| Compound | Space group | Functional | S_vib(50 K) [J/(mol K)] | S_vib(100 K) [J/(mol K)] | S_vib(200 K) [J/(mol K)] | S_vib(298 K) [J/(mol K)] | S_vib(600 K) [J/(mol K)] | S_vib(1000 K) [J/(mol K)] |
|---|---|---|---|---|---|---|---|---|
| ErScS3 | Pnma, orthorhombic | r2SCAN | 16.0 | 47.5 | 106.5 | 150.0 | 232.5 | 295.5 |
| Ca2MgSb2 | Cmc2_1, orthorhombic | r²SCAN+rVV10 | 25.5 | 71.0 | 141.0 | 187.5 | 272.0 | 335.5 |
| Ba4O3 | P-43m, cubic | r²SCAN+rVV10 | 47.6 | 110.6 | 203.0 | 266.0 | 383.6 | 471.8 |
| Cu2ZnO3 | Pmmn, orthorhombic | r2SCAN | 10.2 | 36.0 | 90.6 | 135.0 | 228.6 | 303.0 |
| VSiO3 | C2/c | r²SCAN+U | 2.0 | 11.5 | 40.5 | 69.0 | 137.0 | 195.5 |
| MgZnTe2 | P3m1, trigonal | r²SCAN+rVV10 | 27.6 | 66.0 | 122.0 | 158.8 | 226.4 | 277.2 |
| Heusler Ni2MnSn | Fm-3m, cubic | r2SCAN | 14.8 | 48.0 | 102.8 | 139.6 | 207.6 | 258.0 |
| ZrSiTe | P4/nmm, tetragonal | r²SCAN+rVV10 | 7.5 | 27.6 | 65.1 | 91.5 | 141.6 | 179.4 |